DFT results

As (R-3m) by LDA → cell volume (hexagonal axes, 12 atoms) 269.7 Å³
AgCuF3 (P-1) by r2SCAN → cell volume 248.4 Å³, number of atoms in the cell 20
LaH2F (P4/mmm) by PBE → cell volume (4 atoms) 99.58 Å³
TiNbV2N4 (P4/mmm) by PET-MAD-S 1.6 (machine-learned potential) → cell volume 75.77 Å³, number of atoms in the cell 8, volume per atom 9.472 Å³
Ba2MnScTe5 (Cmc21) by r2SCAN+rVV10 → cell volume (36 atoms) 1220 Å³, volume per atom 33.89 Å³
GeSi10C (P3m1) by GFN1-xTB (tight binding) → cell volume 243.7 Å³, number of formula units Z 1
tetragonal BaO2 (I4/mmm) by r2SCAN → cell volume (Z = 2) 99.50 Å³, volume per atom 16.58 Å³
Tl3Br2I (P-6m2) by PBEsol → cell volume (Z = 1) 220.0 Å³
HgPb4Se5 (R-3m) by r2SCAN → cell volume (hexagonal axes, Z = 3) 846.6 Å³
δ-GaSe (P63mc) by r2SCAN+D3(BJ) → cell volume 391.6 Å³, number of formula units Z 8
La5Sn3Cl (P63/mcm) by r2SCAN → cell volume 561.9 Å³, number of atoms in the cell 18
Ti2RuBeP2 (Pmc21) by r2SCAN+rVV10 → cell volume (Z = 2) 152.9 Å³
MgSi2P2Cl2 (R-3m) by r2SCAN+rVV10 → cell volume (hexagonal axes) 890.8 Å³, number of formula units Z 6
NaZnP (P-6m2) by MS1 → cell volume 61.82 Å³, number of formula units Z 1
Zr2Hf2CoIrSi4 (C222) by PBEsol → cell volume (20 atoms) 330.9 Å³
Fe2Rh5Si (Pbam) by BEEF-vdW → cell volume 219.1 Å³, number of atoms in the cell 16
Ti2NbCu6 (P6/mmm) by SCAN+rVV10 → cell volume 116.2 Å³, number of atoms in the cell 9
HfZr2SiO8 (P-4m2) by PBE → cell volume (12 atoms) 131.5 Å³, volume per atom 10.96 Å³
SiS2 (P6322) by MACE-MPA-0 (machine-learned potential) → cell volume 352.3 Å³, number of formula units Z 4
MgZrZnSn (Pmmm) by PET-MAD-S 1.6 (machine-learned potential) → cell volume 78.93 Å³, number of formula units Z 1
CaCr2As2 (I4/mmm) by r2SCAN → cell volume (Z = 2) 194.2 Å³, volume per atom 19.42 Å³
CO2 (Pbcn) by HSE06+D3 (remark: doubtful: two programs disagree under rVV10) → cell volume 185.7 Å³, number of formula units Z 4
Pt2AgSn4 (R-3m) by PET-MAD-S 1.6 (machine-learned potential) → cell volume (hexagonal axes, Z = 3) 468.3 Å³, volume per atom 22.30 Å³
Ni9Se2S6 (I4/mmm) by PBE → cell volume (34 atoms) 527.0 Å³
TiSi2C3 (P3m1) by PET-MAD-S 1.6 (machine-learned potential) → cell volume 135.0 Å³, number of formula units Z 2
Er2CoSn6 (Cmmm) by r2SCAN+rVV10 → cell volume 418.9 Å³, number of formula units Z 2
SnTe2 (Fd-3m) by r2SCAN → cell volume (48 atoms) 1617 Å³
USc2Zr2Pt5 (Cmcm) by r2SCAN → cell volume (Z = 4) 784.0 Å³, volume per atom 19.60 Å³
ilmenite-type MnSnO3 (R-3) by SevenNet-l3i5 (machine-learned potential) → cell volume (hexagonal axes) 377.1 Å³, number of atoms in the cell 30
ordered Hf0.5Ti0.5S2 (P-3m1) by PET-OMat-S+D3(BJ) (machine-learned potential) → cell volume (6 atoms) 119.7 Å³
ordered La4YSbSe0.5S1.5 (C2/m) by PBEsol → cell volume 926.5 Å³, number of atoms in the cell 32
TlPdO2 (Imma) by PBEsol → cell volume (Z = 4) 226.7 Å³